First-principles data

monoclinic MgZn2Te3 (#9) / r2SCAN / density 4.92 g/cm³ / energy above competing phases 13 meV/atom / cohesive energy 2.63 eV/atom
HfTiC2 (R-3m) / PBEsol / density 9.38 g/cm³ / energy above competing phases 46 meV/atom / states at Fermi level 0.15 per eV per atom
cubic Cu2Te (#225) / r2SCAN / density 7.39 g/cm³ / cohesive energy 3.26 eV/atom; vs expt.: Cu2Te (hexagonal, P6/mmm): density 7.34 g/cm³; Cu2Te (phase not stated): cohesive energy 3.18 eV per atom (heats of formation)
trigonal Ga2IrO6 (#149) / r2SCAN / density 7.78 g/cm³ / cohesive energy 4.67 eV/atom
monoclinic YSb3Se6 (#11), treated as non-magnetic / r2SCAN+rVV10 / density 5.40 g/cm³ / cohesive energy 3.63 eV/atom
tetragonal Li3Pt2In3 (#115) / r2SCAN / density 9.36 g/cm³ / energy above competing phases 9 meV/atom / cohesive energy 3.54 eV/atom / states at Fermi level 0.29 per eV per atom
2H-WSe2 (P63/mmc) / vdW-DF-cx / density 9.38 g/cm³ / energy above competing phases -564 meV/atom; vs expt.: density 9.2 g/cm³ (hexagonal, 298 K)
triclinic MoSbS4 (#2), treated as non-magnetic / r2SCAN+rVV10 / density 4.27 g/cm³ / cohesive energy 4.10 eV/atom
cubic Sr2AlVO6 (#225) / PBEsol / density 5.350 g/cm³ / mean distance to the nearest neighbour 2.040 Å / lattice constant a 7.568 Å / mean distance from the V site to its 6 nearest neighbours 1.877 Å
orthorhombic CsPt9CuSiAs2 (#51) / r2SCAN / density 13.80 g/cm³ / energy above competing phases 17 meV/atom / cohesive energy 5.14 eV/atom / states at Fermi level 0.49 per eV per atom
orthorhombic Pr3BiTe2 (#65) / r2SCAN+rVV10 / density 7.39 g/cm³ / energy above competing phases 0 meV/atom / states at Fermi level 0.45 per eV per atom
Pt, treated as non-magnetic / r2SCAN+rVV10 / density 21.43 g/cm³ / cohesive energy 6.12 eV/atom; vs expt.: Pt (Fm-3m): cohesive energy 566 kJ/mol (298 K, enthalpy of atomisation); Pt (cubic, Fm-3m): density 21.5 g/cm³ (298 K)
orthorhombic BaTi2PdAs4 (#63) / r2SCAN / density 6.17 g/cm³ / energy above competing phases 150 meV/atom / cohesive energy 4.22 eV/atom / states at Fermi level 0.60 per eV per atom
rhombohedral Na3(BH4)2 (#166) / r2SCAN / density 1.05 g/cm³ / energy above competing phases 38 meV/atom / cohesive energy 2.96 eV/atom / states at Fermi level 0.05 per eV per atom
tetragonal La2Th2Pu (#139) / r2SCAN+rVV10 / density 10.07 g/cm³ / cohesive energy 4.94 eV/atom / states at Fermi level 1.23 per eV per atom
orthorhombic La3RhBi (#62) / r2SCAN+rVV10 / density 7.80 g/cm³ / energy above competing phases -11 meV/atom / cohesive energy 5.11 eV/atom / states at Fermi level 0.77 per eV per atom